DFT results

r²SCAN predicts that a random substitutional alloy of NiAl$_{0.733}$Ga$_{0.267}$ (Pm$\bar{3}$m, cubic) has an alloy mixing energy E$_{mix}$ of -1.5 meV per atom, a solid-solution interaction parameter W of -0.015 eV per shared site, a crystal density of 6.84 g/cc and an excess volume relative to Vegard's law of -0.1 %. r²SCAN predicts that a random alloy of In0.25Sc0.75TaO4 (P2/c) has an alloy mixing energy E$_{mix}$ of 2.0 meV per atom, a solid-solution interaction parameter W of 0.065 eV per shared site, a crystal density of 7.23 g/cc and an excess volume relative to Vegard's law of 0.0 %. r²SCAN+U gives a random substitutional alloy of Gd$_2$Mo$_{0.5}$Ti$_{1.5}$O$_7$ (I4$_1$/a, tetragonal) an alloy mixing energy E$_{mix}$ of 4.9 meV per atom, a solid-solution interaction parameter W of 0.142 eV per shared site, a crystal density of 6.77 g/cc and an excess volume relative to Vegard's law of 0.1 %. r²SCAN predicts that a random substitutional alloy of Sr$_{0.967}$Ag$_{0.033}$O (Fm$\bar{3}$m, cubic) has an alloy mixing energy E$_{mix}$ of 5.5 meV per atom, a solid-solution interaction parameter W of 0.341 eV per shared site, a net spin magnetic moment per atom of 0.02 Bohr magnetons per atom, a crystal density of 5.08 g/cc and an excess volume relative to Vegard's law of 0.3 %. r²SCAN gives a random substitutional alloy of Mn$_{0.75}$In$_{0.25}$Pd$_3$ (I4/mmm, tetragonal) an alloy mixing energy E$_{mix}$ of 6.5 meV per atom, a solid-solution interaction parameter W of 0.139 eV per shared site, a crystal density of 10.66 g/cc and an excess volume relative to Vegard's law of 0.1 %. r²SCAN+rVV10 gives a random substitutional alloy of Y$_3$Zr$_3$FeSb$_2$ (P$\bar{6}$2m, hexagonal) (remark: The cell didn't keep the structure that is given, since the atoms of one kind of site moved 0.24 Å together, so its values are those of a distorted form) an alloy mixing energy E$_{mix}$ of 67.5 meV per atom, a solid-solution interaction parameter W of 0.405 eV per shared site, a crystal density of 6.45 g/cc and an excess volume relative to Vegard's law of -0.5 %. r²SCAN+rVV10 gives a random substitutional alloy of Cd$_{0.75}$Ge$_{0.25}$Se (P6$_3$mc, hexagonal) (remark: The cell didn't keep the structure that is given, since its atoms moved up to 1.9 Å from their sites and it was strained by 5%, so its values are those of a distorted form) an alloy mixing energy E$_{mix}$ of 20.9 meV per atom, a solid-solution interaction parameter W of 0.223 eV per shared site, a crystal density of 5.49 g/cc and an excess volume relative to Vegard's law of -3.2 %. r²SCAN predicts that a random substitutional alloy of Sc$_{0.733}$Y$_{0.267}$Si (Cmcm, orthorhombic) has an alloy mixing energy E$_{mix}$ of 24.3 meV per atom, a solid-solution interaction parameter W of 0.248 eV per shared site, a crystal density of 3.69 g/cc and an excess volume relative to Vegard's law of 0.4 %. r²SCAN gives a random substitutional alloy of Ca$_{0.35}$Sr$_{0.65}$MoO$_4$ (I4$_1$/a, tetragonal) an alloy mixing energy E$_{mix}$ of 5.3 meV per atom, a solid-solution interaction parameter W of 0.140 eV per shared site, a crystal density of 4.55 g/cc and an excess volume relative to Vegard's law of 0.1 %. r²SCAN predicts that a random alloy of ZrZn1.5V0.5 (Fd-3m) has an alloy mixing energy E$_{mix}$ of 25.4 meV per atom, a solid-solution interaction parameter W of 0.203 eV per shared site, a crystal density of 7.07 g/cc and an excess volume relative to Vegard's law of 0.3 %. r²SCAN+U gives a random substitutional alloy of Ca$_{0.6}$Sr$_{0.4}$Ni$_4$O$_8$ (R$\bar{3}$m, rhombohedral) an alloy mixing energy E$_{mix}$ of 3.2 meV per atom, a solid-solution interaction parameter W of 0.173 eV per shared site, a net spin magnetic moment per atom of 0.00 Bohr magnetons per atom, a crystal density of 4.39 g/cc and an excess volume relative to Vegard's law of 0.1 %. r²SCAN+rVV10 predicts that a random substitutional alloy of Hg$_{0.886}$Cd$_{0.114}$Te (F$\bar{4}$3m, cubic) has an alloy mixing energy E$_{mix}$ of 1.5 meV per atom, a solid-solution interaction parameter W of 0.030 eV per shared site, a crystal density of 7.61 g/cc and an excess volume relative to Vegard's law of 0.0 %. r²SCAN+U gives a random substitutional alloy of V$_{0.375}$Ge$_{0.625}$O$_2$ (P4$_2$/mnm, tetragonal) an alloy mixing energy E$_{mix}$ of -4.5 meV per atom, a solid-solution interaction parameter W of -0.058 eV per shared site, a net spin magnetic moment per atom of 0.12 Bohr magnetons per atom, a crystal density of 5.62 g/cc and an excess volume relative to Vegard's law of -0.2 %. r²SCAN predicts that a random substitutional alloy of Pt$_2$Al$_{1.5}$In$_{1.5}$ (P$\bar{3}$m1, trigonal) has an alloy mixing energy E$_{mix}$ of 51.9 meV per atom, a solid-solution interaction parameter W of 0.346 eV per shared site, a crystal density of 11.05 g/cc and an excess volume relative to Vegard's law of 1.0 %. r²SCAN predicts that a random substitutional alloy of Ti$_{0.5}$Nb$_{1.5}$GaC (P6$_3$/mmc, hexagonal) has an alloy mixing energy E$_{mix}$ of -15.1 meV per atom, a solid-solution interaction parameter W of -0.161 eV per shared site, a crystal density of 7.16 g/cc and an excess volume relative to Vegard's law of -0.2 %. r²SCAN+U predicts that a random alloy of GdTi0.625Al0.375O3 (Pnma) has an alloy mixing energy E$_{mix}$ of 16.4 meV per atom, a solid-solution interaction parameter W of 0.350 eV per shared site, a net spin magnetic moment per atom of 1.28 Bohr magnetons per atom, a crystal density of 7.18 g/cc and an excess volume relative to Vegard's law of 0.6 %.